Calculated properties

Ba2Pt8As [Amm2] / r2SCAN / volume of the unit cell (22 atoms): 436.3 Å³ / volume per atom: 19.83 Å³
orthorhombic PbO2 [Pnma] / r2SCAN / volume of the unit cell: 160.0 Å³ / number of atoms in the cell: 12
rhombohedral SrNiCuGa [R3m] / MACE-MPA-0 (machine-learned potential) / cell volume V (hexagonal axes, Z = 3): 251.4 Å³
orthorhombic Au2Zn3 [Fdd2] / r2SCAN / unit cell volume: 615.0 Å³ / number of atoms in the cell: 40
Hf5Pd [P2/m] / SevenNet-0 (machine-learned potential) (remark: doubtful: it relaxed to a cell whose proportions differ from the given one's by over 8%) / volume of the unit cell: 126.1 Å³ / number of formula units Z: 1
tetragonal Mo2FeB2 [P4/mbm] / r2SCAN / unit cell volume: 105.2 Å³ / number of formula units Z: 2
monoclinic Ti2Se [C2/m] / PET-OMat-S (machine-learned potential) / volume of the conventional unit cell: 439.1 Å³ / number of atoms in the cell: 24 / volume per atom: 18.30 Å³
tetragonal TaO2 [I4_1/a] / PBE / cell volume V (Z = 16): 571.6 Å³